| compound | space group | method | remark | total magnetic moment per formula unit [Bohr magnetons] |
|---|---|---|---|---|
| NiFeSb | F-43m, #216 | PBEsol | not the ground state | 3.40 |
| RhPd4Ni4 | I4/mmm, #139 | PBEsol | - | 5.38 |